First-principles data

## Nb5Sb2Te2 [C2/m, #12]
PBEsol, quasi-harmonic to first order, at constant pressure, with the electrons' part, if any results
PBEsol specific heat at constant pressure at 300 K: 217.8 J/(mol K)

## Bi2LiNa2Nd [P3m1, #156]
PET-OMat, quasi-harmonic to first order, at constant pressure (on a structure that the potential relaxed and DFT didn't) results
heat capacity at constant pressure at 300 K by a learned potential: 144.6 J/(mol K)

## ThSe [P4/nmm], at: M
r2SCAN+rVV10, harmonic results
upper-to-lower edge frequency ratio of the lowest phonon band gap (r2SCAN, 1 if no gap): 1.65
ZPVE (r²SCAN): 23.8 meV/atom
harmonic vibrational entropy at 298 K from r2SCAN: 81.4 J/(mol K)
frequency of the lowest phonon branch at M calculated with the r²SCAN functional (negative values denote imaginary frequencies): 45 1/cm

## Al3NiSc3Si2 [P-62m, #189]
PET-OMat, by thermodynamic integration results
m.p. (universal ML force field): 1543 K
latent heat of fusion (universal MLIP): 289.8 kJ/mol
ΔV/V on melting (uMLIP): 8.9 %